crystal; space group; theory; absorption of a small sphere in water (400 to 700 nm) [μm²/μm³]; absorption of a small sphere in water (700 to 1350 nm) [μm²/μm³]
Ti4CSb2; Pbam; r²SCAN; 15; 5.7